Calculated properties

[DFT-r2SCAN] Cs2Al2O9As2 (space group P-1): low-frequency dielectric constant = 6.3
[DFT-r2SCAN] CsTeF5 (space group Pnma): low-frequency dielectric constant = 6.0
[DFT-r2SCAN] Mo3Si4As4Se2S6 (space group Cm): low-frequency dielectric constant = 10.9
[DFT-r2SCAN] cuspidine-type Ga2La4O9: low-frequency dielectric constant = 16.0
[DFT-r2SCAN] willemite (Zn2SiO4): low-frequency dielectric constant = 6.9; vs lab value: static permittivity 6.6 (willemite, ceramic, millimetre-wave frequency)
[DFT-PBEsol] Al4P2AsSb (space group I-4) (remark: doubtful): low-frequency dielectric constant = 11.8
[r²SCAN+D3(BJ)] P2S3 (space group P-1): low-frequency dielectric constant = 7.1
[DFT-r2SCAN] AlGa3P2As2 (space group Pmm2), under 0.5 GPa pressure: low-frequency dielectric constant = 11.6
[r²SCAN+D3(BJ)] NbIO4F2 (space group P1): low-frequency dielectric constant = 11.1
[DFT-PBEsol] ScAl4P5 (space group I-4): low-frequency dielectric constant = 11.5
[DFT-PBEsol] LiYCaS3 (space group C2/m): low-frequency dielectric constant = 16.9
[r²SCAN and HSE06] Mn2MgS4 (space group P2/m): low-frequency dielectric constant = 33.3
[r²SCAN and r²SCAN+rVV10] CdMg2TeSe2 (space group Cmc2_1): low-frequency dielectric constant = 7.9
[DFT-r2SCAN] Ti4CaN6 (space group Cmcm): low-frequency dielectric constant = 82.5
[r²SCAN+U and HSE06] Bi2NiPtO6 (space group R3): low-frequency dielectric constant = 33.1
[DFT-r2SCAN] MoO3 (space group P6_3/m): low-frequency dielectric constant = 10.1; vs lab value: MoO3 (Pnma): static permittivity 35 (298 K)